DFT results

When ilmenite NiO$_3$Ti is calculated with r2SCAN+U, the unit-cell volume (hexagonal axes) is 303.9 Å³ and the number of atoms in the cell is 30. We ran DFT-r2SCAN on Be$_4$HgSSe$_4$ in R3m, No. 160 and found that its unit-cell volume (hexagonal axes, 30 atoms) is 560.3 Å³. When GeO$_4$Si in C2, No. 5 is calculated with DFT-r2SCAN, the unit-cell volume is 397.3 Å³, the number of formula units Z is 4 and the volume per atom is 16.55 Å³. When As$_3$Br$_4$PPd$_4$ in P1, No. 1 is calculated with DFT-PBE, the unit-cell volume (12 atoms) is 280.9 Å³ and the volume per atom is 23.41 Å³. When BaGaPd$_2$ in Pmmn, No. 59 is calculated with DFT-PBEsol, the unit-cell volume is 182.8 Å³ and the number of atoms in the cell is 8. We ran HSEsol on Ge$_5$Sn in Imm2, No. 44 and found that its unit-cell volume (Z = 2) is 289.3 Å³. When Au$_4$Bi$_4$SiSn in Pm, No. 6 is calculated with PET-OMAD-S (machine-learned potential), the unit-cell volume is 250.1 Å³ and the number of formula units Z is 1. We ran DFT-r2SCAN on Li3Hf2ZrSe6 in P-31m and found that its unit-cell volume is 239.6 Å³ and its number of formula units Z is 1. We ran HSE06+D3(BJ) on MoS$_4$Sn in R3m, No. 160 and found that its unit-cell volume (hexagonal axes) is 339.1 Å³ and its number of formula units Z is 3. We ran SCAN on GeSi in P$\bar{3}$m1, No. 164 and found that its unit-cell volume is 170.5 Å³ and its number of atoms in the cell is 8. We ran r2SCAN+D4 on O$_2$Te in Pca2$_1$, No. 29 and found that its unit-cell volume is 178.3 Å³ and its number of formula units Z is 4. When Cl$_6$CsGe$_2$Tl in P4/mmm, No. 123 is calculated with MACE-MPA-0 (machine-learned potential), the unit-cell volume (10 atoms) is 300.2 Å³ and the volume per atom is 30.02 Å³. We ran HSE06+D3 on CuNCO in P21/m and found that its unit-cell volume (8 atoms) is 116.2 Å³. When CsK3Zn2Se4 in Cm is calculated with DFT-r2SCAN, the unit-cell volume is 626.3 Å³ and the number of formula units Z is 2. When Gd$_6$O$_{12}$W in R$\bar{3}$, No. 148 is calculated with r2SCAN+U, the unit-cell volume (hexagonal axes, 57 atoms) is 803.7 Å³. When Cl$_3$Cs$_2$I$_3$Pb$_2$ in P$\bar{4}$m2, No. 115 is calculated with DFT-PBE, the unit-cell volume is 455.6 Å³ and the number of atoms in the cell is 10. When Al$_3$Hf$_2$Pd in R$\bar{3}$m, No. 166 is calculated with rev-vdW-DF2, the unit-cell volume (hexagonal axes, Z = 3) is 305.5 Å³ and the volume per atom is 16.97 Å³. We ran PET-MAD-S 1.6+D3(BJ) (machine-learned potential) on AuBiF4 in Cmmm and found that its unit-cell volume (Z = 2) is 226.3 Å³. When ThGeTe in P4/nmm is calculated with DFT-r2SCAN, the unit-cell volume (Z = 2) is 165.7 Å³. When scheelite-type CaCrO$_4$ is calculated with DFT-r2SCAN, the unit-cell volume is 295.4 Å³, the number of atoms in the cell is 24 and the volume per atom is 12.31 Å³. When Hf$_2$S$_5$Te$_3$Zr$_2$ in Pm, No. 6 is calculated with DFT (LDA), the unit-cell volume is 287.8 Å³ and the number of formula units Z is 1. When LiNaTe in Pnma, No. 62 is calculated with DFT (LDA), the unit-cell volume (12 atoms) is 273.7 Å³. We ran DFT-r2SCAN on Co$_5$Ir$_3$ in C2/c, No. 15 and found that its unit-cell volume is 392.0 Å³, its number of formula units Z is 4 and its volume per atom is 12.25 Å³. When Nb6Sn2As in P-62m is calculated with PET-MAD-S 1.6 (machine-learned potential), the unit-cell volume is 168.5 Å³ and the number of atoms in the cell is 9.